According to r2SCAN+U, tetragonal VWO5 (P4/n) has a conventional cell volume of 191.4 Å³ and a number of atoms in the cell of 14.

At the r2SCANh level, cubic LaRhTe (F-43m) shows a volume of the conventional unit cell of 304.3 Å³ and a number of formula units Z of 4.

According to DFT (PBEsol), BaNiGe (P4/nmm) has a unit cell volume of 160.4 Å³ and a number of formula units Z of 2.

According to DFT (r2SCAN), monoclinic MgGeO3 (C2/m) has a unit cell volume (20 atoms) of 216.8 Å³.